Calculated properties

Q: What does r²SCAN, against HSE06's band edges give for P replacing S in LuAlS$_{3}$ (space group Pnma)?
A: The donor transition level below the conduction band minimum is 3.21 eV, the height of the impurity acceptor level above the valence-band edge is 1.40 eV and the deepest defect level measured from the nearest band edge is 1.40 eV.

Task: estimate the r²SCAN, against HSE06's band edges result for Tl on Pb's site in pre-perovskite PbTiO3 (space group I4/m).
Answer: donor transition level below the conduction band minimum 2.37 eV, acceptor level above the VBM 1.14 eV and deepest defect level measured from the nearest band edge 1.14 eV

Q: What does r²SCAN, against HSE06's band edges give for a H interstitial in SrZn$_{2}$As$_{2}$ (space group P$\bar{3}$m1)?
A: The donor transition level below the conduction band minimum is 0.73 eV, the acceptor level of interstitial hydrogen above the valence-band maximum is 0.41 eV and the deepest defect level measured from the nearest band edge is 0.41 eV.

Task: estimate the r²SCAN+rVV10, against HSE06's band edges result for the Cl vacancy in Mg$_{4}$PCl$_{5}$ (space group C2/m).
Answer: donor transition level below the conduction band minimum 1.08 eV, acceptor level above the VBM 1.84 eV and deepest defect level measured from the nearest band edge 1.08 eV

Task: estimate the r²SCAN+rVV10, against HSE06's band edges result for a H interstitial in LiSrCuSe$_{2}$ (space group Pnma).
Answer: donor transition level below the conduction band minimum 1.43 eV, acceptor level above the VBM 0.93 eV and deepest defect level measured from the nearest band edge 0.93 eV